| Formula | Space group | System | Method | Remark | Result |
|---|---|---|---|---|---|
| amorphous ZnO-SnO2-In2O3 (molar ratio 63:28.3:8.7) | - | - | r2SCAN+rVV10 | a learned potential made the glass | Cahill-Pohl lower limit to the thermal conductivity at 300 K 0.93 W/mK; Cahill-Pohl minimum thermal conductivity at high temperature 1.0 W/mK; longitudinal sound velocity v_l 5.06 km s⁻¹; transverse acoustic velocity 2.54 km s⁻¹ |
| HfCoAs | Pnma | - | r2SCAN | - | optical absorption per unit volume of a small spherical particle in water between 400 and 700 nm 12 μm²/μm³; optical absorption per unit volume of a small spherical particle in water between 700 and 1350 nm 3.6 μm²/μm³ |
| Ca3MgSi6 | Pm | - | rSCAN | - | density of electronic states g(E) within roughly 0.2 eV on either side of the Fermi level 0.131 states/eV per atom |
| Mg4N2S | Cmcm | - | HSE06 | - | theoretical minimum direct band gap 2.60 eV; theoretical band gap with SOC 2.46 eV |
| CaGe2O5 | Pbam | holes | r2SCAN + spin-orbit coupling | The holes are so heavy that they may hop rather than move in bands, which the calculation assumes | S (900 K, doping 1e+18 cm⁻³) 895 μV/K; S (900 K, doping 1e+19 cm⁻³) 697 μV/K; S (900 K, doping 1e+20 cm⁻³) 498 μV/K; S (900 K, doping 1e+21 cm⁻³) 300 μV/K |
| CoNiCuSi | F-43m | - | r2SCAN | - | minimum cobalt–copper bond distance d_min 2.41 Å; minimum cobalt–silicon bond distance d_min 2.41 Å; minimum nickel–copper bond distance d_min 2.41 Å |
| Ca5PtAg2 | Pbam | - | r2SCAN | - | Pt 5d electron count per atom (filled states) 9.6; occupied Pt 5d band center relative to the Fermi level -3.18 eV; Ag 4d electron count per atom (filled states) 9.9; occupied Ag 4d band center relative to the Fermi level -5.04 eV |
| Ba2CaMoO6 | I4/m | - | r2SCAN+rVV10 | - | theoretical band-gap energy 2.57 eV |
| C6H8I4N4Pb | C2/c | - | r2SCAN+rVV10 | - | m_dh* 0.99 mₑ; effective density of states in the valence band at 300 K 2.5e+19 cm⁻³; energy separation ΔE to the next valence band 0.00 eV |
| ZrVGe | I4/mmm | (101) surface, ending in half a plane of V over Zr | r2SCAN | - | specific surface energy 2.49 J m⁻² |
| Ta2TiAlN2 | P4/nmm | - | PBEsol | - | C33 182.8 GPa; C44 133.4 GPa; Hill-averaged Poisson ratio 0.269; v_L (polycrystal) 5.727 km s⁻¹; isotropic aggregate V_S 3.222 km s⁻¹; Debye temperature derived from elastic moduli 463.1 K |
| FeRh2Ir2 | Immm | - | r2SCAN + spin-orbit coupling | - | orbital moment μ_L of Fe for spins parallel to [0.81 0 1] 0.112 μB; orbital moment μ_L of Rh for spins parallel to [0.81 0 1] -0.005 μB; Fe orbital magnetic moment (spin quantization axis along b) 0.090 μB; Ir orbital magnetic moment (spin quantization axis along b) -0.001 μB |
| K2CoCl2F4 | C2/m | - | r2SCAN+U | - | ⟨μ_spin(Co)⟩ including induced moments 1 μB |
| KMgCl3 | P4/mbm | - | r2SCAN | - | electric field gradient V_zz at K 1.45 ×10²¹ V/m²; electric field gradient asymmetry η at the potassium nucleus 0.31; magnitude of C_Q(K) 2.11 MHz; highest K NQR frequency 1.07 MHz; electric field gradient V_zz at Mg 0.32 ×10²¹ V/m²; electric field gradient asymmetry η at the magnesium nucleus 0.00 |
| RbKMoCl4Br2 | C2 | under uniaxial strain of -1.2% in the [001] direction | HSE06 | - | magnetization M 0.22 μ_B/atom |
| NiRu3Ir12 | P4/mmm | - | r2SCAN | - | D(E_F) with spin-orbit interaction 0.83 per eV per atom; atomization energy per atom with SOC 6.25 eV/atom |